Co<sub>5</sub>NiAl<sub>2</sub> intermetallic (space group I4/mmm); r2SCAN; unit-cell volume (16 atoms): 181.1 Å³
Mn3AsBr3 (space group Pm-3m, No. 221); r2SCAN+U; conventional cell volume (Z = 1): 165.7 Å³
In<sub>2</sub>GeSTe<sub>2</sub> (space group I4mm); r2SCAN; cell volume: 322.4 Å³; number of formula units Z: 2; volume per atom: 26.87 Å³
MoSeTe (space group P6<sub>3</sub>mc); PBE+D2; volume of the unit cell: 137.1 Å³; number of formula units Z: 2; volume per atom: 22.84 Å³
Ta<sub>2</sub>Cs<sub>3</sub>As<sub>4</sub>O<sub>12</sub>Cl (space group C2/m); r2SCAN; cell volume (Z = 2): 879.1 Å³
Tl<sub>2</sub>LiRbBrCl<sub>3</sub> (space group Pm); PBEsol; cell volume: 251.5 Å³; number of atoms in the cell: 8; volume per atom: 31.44 Å³
bcc Mo; PBE; unit cell volume (2 atoms): 31.60 Å³
indium gallium selenide (In<sub>5</sub>Ga<sub>3</sub>Se<sub>8</sub>) (space group P3m1); rev-vdW-DF2; cell volume V: 449.4 Å³; number of formula units Z: 1
magnesium zinc oxide (MgZnO<sub>2</sub>) (space group P3m1); SevenNet-l3i5 (machine-learned potential); unit cell volume: 49.31 Å³; number of atoms in the cell: 4; volume per atom: 12.33 Å³
zirconium tungsten oxide (ZrWO<sub>5</sub>) (space group I4mm); PBEsol; unit-cell volume: 273.5 Å³; number of formula units Z: 2
Pt3Ti2Ta2O12 (space group Pn-3); r2SCAN; unit cell volume (Z = 2): 432.4 Å³
Zn<sub>4</sub>CdSSe<sub>4</sub> (space group R3m); MACE-MPA-0 (machine-learned potential); unit cell volume (hexagonal axes): 725.7 Å³; number of formula units Z: 3
holmium gallium aluminum silicide (Ho<sub>4</sub>Ga<sub>2</sub>AlSi<sub>2</sub>) (space group C2/m); r2SCAN; volume of the unit cell: 385.6 Å³; number of atoms in the cell: 18
rubidium lithium niobium selenide (Rb<sub>2</sub>LiNbSe<sub>4</sub>) (space group Fddd); r2SCAN+rVV10; unit cell volume (64 atoms): 2019 Å³
strontium titanium tin oxide (Sr<sub>2</sub>TiSnO<sub>6</sub>) (space group Fm-3m); LDA; conventional cell volume (40 atoms): 488.2 Å³; volume per atom: 12.21 Å³
orthorhombic YF3 (space group Pnma); revPBE+D3; volume of the unit cell: 204.8 Å³; number of formula units Z: 4; volume per atom: 12.80 Å³
cadmium gallium sulfide (CdGa<sub>2</sub>S<sub>4</sub>) (space group P-42m); HSE06; conventional cell volume: 160.4 Å³; number of atoms in the cell: 7; volume per atom: 22.92 Å³
MgZrRuRh intermetallic (space group P4mm); r2SCAN; unit cell volume: 64.72 Å³; number of formula units Z: 1
magnesium zinc sulfide (Mg<sub>2</sub>ZnS<sub>3</sub>) (space group Cc); r2SCAN+rVV10; unit-cell volume: 514.3 Å³; number of atoms in the cell: 24
SrSb<sub>2</sub>O<sub>6</sub> (space group C2/m); vdW-DF2; cell volume: 302.0 Å³; number of atoms in the cell: 18
silver aluminum sulfide (AgAlS<sub>2</sub>) (space group Amm2); r2SCAN; unit cell volume (32 atoms): 676.3 Å³; volume per atom: 21.13 Å³
CsK<sub>3</sub> intermetallic (space group P4/mmm); PET-MAD-S 1.6 (machine-learned potential); unit-cell volume (4 atoms): 336.1 Å³
C14 Laves phase Au<sub>2</sub>K; PBE; unit-cell volume (Z = 4): 283.7 Å³; volume per atom: 23.64 Å³
barium strontium oxide (Ba<sub>3</sub>SrO<sub>4</sub>) (space group Pm-3m); r2SCAN; unit cell volume (8 atoms): 163.0 Å³
cadmium scandium selenide (CdScSe<sub>2</sub>) (space group R-3m); SCAN; unit cell volume (hexagonal axes, Z = 3): 276.1 Å³
Hg<sub>2</sub>SSe (space group R-3m); PET-OMat-S (machine-learned potential); unit cell volume (hexagonal axes): 277.0 Å³; number of atoms in the cell: 12; volume per atom: 23.09 Å³
FrHBr2 (space group C2/c); r2SCAN+rVV10; volume of the unit cell: 629.0 Å³; number of formula units Z: 4
In<sub>2</sub>PSb (space group R3m); PET-OMAD-S (machine-learned potential); cell volume V (hexagonal axes, 12 atoms): 357.3 Å³
OsSbS (space group P21/c); PET-OMat-S (machine-learned potential); unit cell volume: 227.7 Å³; number of atoms in the cell: 12
barium magnesium cadmium germanide (Ba<sub>2</sub>MgCd<sub>3</sub>Ge<sub>4</sub>) (space group C222); PET-OMat-S (machine-learned potential); volume of the conventional unit cell: 515.4 Å³; number of formula units Z: 2; volume per atom: 25.77 Å³
HfGeSi<sub>2</sub>O<sub>8</sub> (space group Pmmm); revTPSS; unit cell volume: 114.9 Å³; number of formula units Z: 1
ZrTaC (space group R3m); r2SCAN; cell volume (hexagonal axes, 9 atoms): 138.8 Å³